compound  symmetry  theory  remark  result
Ta2Mo3W  Cmmm  r²SCAN  -  cell volume 196.0 Å³; number of atoms in the cell 12
CuPt-ordered In₂PAs  R3m  revTPSS  -  unit-cell volume (hexagonal axes, 12 atoms) 326.5 Å³
NiIr7  I4/mmm  GFN1-xTB (tight binding)  -  volume of the unit cell (16 atoms) 238.5 Å³
In₂Ga₃BP₆  Pmm2  HSE06  -  conventional cell volume (12 atoms) 244.6 Å³; volume per atom 20.38 Å³
Y₆Ir₅Al₇  P6₃/mcm  r²SCAN  -  volume of the unit cell 662.0 Å³; number of formula units Z 2
KSrNpBr₆  P3̄1c  r2SCAN+U  -  unit-cell volume (18 atoms) 718.2 Å³
Co₂AuAgSn₄  C2/m  HSE06  -  unit cell volume 308.6 Å³; number of formula units Z 2
CdZn5S4Te2  Cm  Stillinger-Weber (force field)  -  unit cell volume 563.1 Å³; number of formula units Z 2
CdTe  Pm-3n  r2SCAN+rVV10  -  cell volume 520.0 Å³; number of formula units Z 6; volume per atom 43.33 Å³
Ba₃Sr₂Sn₄O₁₃  Cmcm  r2SCAN+rVV10  -  unit-cell volume (88 atoms) 1261 Å³; volume per atom 14.33 Å³
NaIn(IO₃)₄  P2₁/c  r2SCAN+rVV10  -  unit-cell volume 534.2 Å³; number of formula units Z 2
LiOsP  P4/nmm  r2SCAN+rVV10  -  unit cell volume 90.30 Å³; number of atoms in the cell 6; volume per atom 15.05 Å³
Ag2CuSbS4  I-42m  PBEsol  -  volume of the unit cell (16 atoms) 346.9 Å³
CrMn₂Pt  Fm3̄m  LDA  doubtful  unit cell volume 197.9 Å³; number of atoms in the cell 16
hexagonal ReB₂  -  PBE  -  unit cell volume (Z = 2) 54.96 Å³
Hg₂Be₂SSe₃  P3m1  TM  -  unit cell volume (8 atoms) 172.9 Å³
AgCrSe2  R-3m  PBE  -  cell volume V (hexagonal axes) 241.1 Å³; number of atoms in the cell 12
TaNb₃RuN₅  P3m1  TM  -  conventional cell volume 107.5 Å³; number of formula units Z 1; volume per atom 10.75 Å³
OsSbSe  P21/c  r2SCAN+rVV10  -  volume of the conventional unit cell (Z = 4) 239.5 Å³; volume per atom 19.96 Å³
CdSn3Mg2O6  P4mm  PBE+D3(BJ)  -  cell volume (12 atoms) 188.0 Å³; volume per atom 15.67 Å³
Pd₃IrGeSi₃  R3  N12  -  cell volume V (hexagonal axes) 335.7 Å³; number of formula units Z 3; volume per atom 13.99 Å³
LaRh₂CoGa₄  R3̄m  PBEsol  -  cell volume V (hexagonal axes, 24 atoms) 394.7 Å³
LiNbO₃  C2/c  r²SCAN  -  unit cell volume (Z = 8) 480.5 Å³
YSc₂AlN₄  C2/m  PBE  -  volume of the unit cell (16 atoms) 187.1 Å³
BaSr  Fd3̄m  MACE-MPA-0 (machine-learned potential)  -  conventional cell volume 934.1 Å³; number of formula units Z 8
RbKLiTiOF₅  Imm2  HSE06  -  volume of the conventional unit cell (20 atoms) 276.7 Å³
PbSn2Se3  P-3m1  HSEsol  -  unit-cell volume 161.1 Å³; number of atoms in the cell 6
CaCr₂O₇  P2₁  r2SCANh  -  volume of the conventional unit cell 378.8 Å³; number of atoms in the cell 20
AlOF  Pmmn  PBE+D3(BJ)  -  volume of the unit cell (6 atoms) 60.83 Å³; volume per atom 10.14 Å³
MgO  -  PBEsol+U  -  volume of the conventional unit cell 76.08 Å³; number of atoms in the cell 8
LaVAl₂  Pmmn  r²SCAN  -  volume of the conventional unit cell 709.4 Å³; number of atoms in the cell 32
SrCu  P6₃/mmc  HSEsol  -  volume of the conventional unit cell 246.8 Å³; number of atoms in the cell 8